DFT results

Compound	Space group	Method	Result
ordered CsI₀.₂₅Cl₀.₇₅	#123	r²SCAN+rVV10	unit cell volume (8 atoms) 296.6 Å³
PrIr₂Be₂	#70	r2SCAN meta-GGA	unit cell volume (Z = 8) 659.2 Å³; volume per atom 16.48 Å³
HfZr₃Pt₈	#71	r2SCAN meta-GGA	unit cell volume 417.6 Å³; number of formula units Z 2
scandium orthoaluminate	#161	SevenNet-0 (machine-learned potential)	unit cell volume (hexagonal axes, Z = 6) 301.8 Å³; volume per atom 10.06 Å³
Ba5Ca	Amm2	r2SCAN meta-GGA	unit cell volume 736.3 Å³; number of formula units Z 2
TaZrAl4	F-43m	SCAN	unit cell volume (24 atoms) 393.2 Å³
ScHfB₄	#71	SevenNet-l3i5 (machine-learned potential)	unit cell volume 118.7 Å³; number of formula units Z 2; volume per atom 9.893 Å³
Sc₂Ag	#139	MACE-MPA-0 (machine-learned potential)	unit cell volume (6 atoms) 134.0 Å³
monosodium cyanamide	#57	r2SCAN meta-GGA	unit cell volume (20 atoms) 231.2 Å³; volume per atom 11.56 Å³
MgZn2Si3N6	Cm	PBE+D3(BJ)	unit cell volume 253.9 Å³; number of formula units Z 2; volume per atom 10.58 Å³
Y₂HfGa₂	#127	r2SCAN meta-GGA	unit cell volume (Z = 2) 232.8 Å³
C4H7BrINS2	Cc	r²SCAN+rVV10	unit cell volume (64 atoms) 880.0 Å³
TaNbN₂	#123	GGA-PBEsol	unit cell volume 41.86 Å³; number of formula units Z 1
ilmenite-type zinc metagermanate	#148	rigid-ion Morse (force field)	unit cell volume (hexagonal axes) 291.8 Å³; number of formula units Z 6
Ru₂Ni	#225	revPBE	unit cell volume 179.1 Å³; number of formula units Z 4
LaMn₄Si₂	#65	r2SCAN meta-GGA	unit cell volume (14 atoms) 248.6 Å³; volume per atom 17.76 Å³
ScAlTiO₅	#62	r2SCAN meta-GGA	unit cell volume 361.9 Å³; number of formula units Z 4
ditantalum pentoxide	#59	HSE06 hybrid DFT	unit cell volume (14 atoms) 192.8 Å³
PdIr₇Si₄	#121	HSE06 hybrid DFT	unit cell volume 350.6 Å³; number of atoms in the cell 24
Cd₂Hg₂SeTe₃	#25	PET-OMat-S (machine-learned potential)	unit cell volume 280.0 Å³; number of formula units Z 1; volume per atom 35.00 Å³
BiAg₂GaS₄	#82	r2SCAN meta-GGA	unit cell volume 395.8 Å³; number of formula units Z 2; volume per atom 24.74 Å³
beta-gallium oxide hydroxide	#31	r2SCAN meta-GGA	unit cell volume (Z = 2) 62.80 Å³
YTiP	I4/mmm	r2SCAN meta-GGA	unit cell volume 228.4 Å³; number of atoms in the cell 12
PtZnAl4As4	I-4	r2SCAN meta-GGA	unit cell volume (20 atoms) 450.6 Å³
cadmium orthosilicate	#148	r2SCAN meta-GGA	unit cell volume (hexagonal axes, 126 atoms) 1790 Å³; volume per atom 14.21 Å³
MoWO₆	#38	r2SCAN meta-GGA	unit cell volume 225.6 Å³; number of formula units Z 2; volume per atom 14.10 Å³
lorenzenite (Na₂Ti₂Si₂O₉)	-	r2SCAN meta-GGA	unit cell volume (60 atoms) 658.2 Å³; volume per atom 10.97 Å³
hexagonal yttrium monoaluminate	-	HSEsol	unit cell volume 114.8 Å³; number of atoms in the cell 10; volume per atom 11.48 Å³
ScAlSb₂	#156	PET-OMat-S (machine-learned potential)	unit cell volume (4 atoms) 132.6 Å³
Cs₂RbBiF₆	#225	r2SCAN meta-GGA	unit cell volume 944.8 Å³; number of atoms in the cell 40
NiCu₂In₄	#166	r²SCAN+rVV10	unit cell volume (hexagonal axes) 397.3 Å³; number of formula units Z 3; volume per atom 18.92 Å³
LaRu₂Cd₂B	#123	r2SCAN meta-GGA	unit cell volume (Z = 1) 110.2 Å³